Simulation summary

We ran r2SCAN+rVV10 on a nitrogen interstitial defect in ordered Hg0.75Cd0.25Te (P-43m) and found that its Eb of one added N atom is -3.48 eV and its change in total magnetic moment of the cell on adding one N atom is 1 μB.